Simulation summary

[GW (G₀W₀@r2SCAN)] Sr(PF6)F in P-1, #2: theoretical Eg (direct) = 11.96 eV, Z(VBM) = 0.82, Z_CBM = 0.90, theoretical band-gap energy (incl. SOC) = 11.96 eV, theoretical minimum direct band gap with spin-orbit coupling = 11.96 eV
[HSE06] Ti2Pd2GaSb in I-42d, #122: theoretical Eg (direct) = 0.82 eV, theoretical band-gap energy (incl. SOC) = 0.80 eV, theoretical minimum direct band gap with spin-orbit coupling = 0.80 eV
[HSE06] YSc3O6 in P2_1/m, #11: theoretical Eg (direct) = 4.27 eV, theoretical band-gap energy (incl. SOC) = 4.27 eV
[HSE06] VSe4Br in C2/c, #15: theoretical Eg (direct) = 0.50 eV, theoretical band-gap energy (incl. SOC) = 0.49 eV
[HSE06] half-Heusler HfRhSb in F-43m, #216: theoretical Eg (direct) = 2.23 eV, theoretical band-gap energy (incl. SOC) = 1.46 eV, D_calc = 10.98 g/cc, decomposition energy ΔEd (compound minus competing phases) = -326 meV atom⁻¹
[r2SCAN+D4] Li2Ag4Te3 in P2/c: theoretical Eg (direct) = 0.66 eV
[HSE06] Tl2UBr6 in P-1, #2: theoretical Eg (direct) = 3.05 eV
[HSE06] CaRuCl6 in C2/m, #12: theoretical Eg (direct) = 1.92 eV
[HSE06] LaC2IO6 in C2/c: theoretical Eg (direct) = 4.35 eV, theoretical band-gap energy (incl. SOC) = 4.16 eV, theoretical minimum direct band gap with spin-orbit coupling = 4.20 eV
[HSE06] In4B9N13 in Cm, #8: theoretical Eg (direct) = 1.07 eV, theoretical band-gap energy (incl. SOC) = 0.90 eV
[HSE06] Ti3Sn7O20 in Cmmm, #65: theoretical Eg (direct) = 3.75 eV, D_calc = 6.23 g/cc, decomposition energy ΔEd (compound minus competing phases) = 35 meV atom⁻¹
[HSE06] CuMgInTe3 in C222_1, #20: theoretical Eg (direct) = 1.51 eV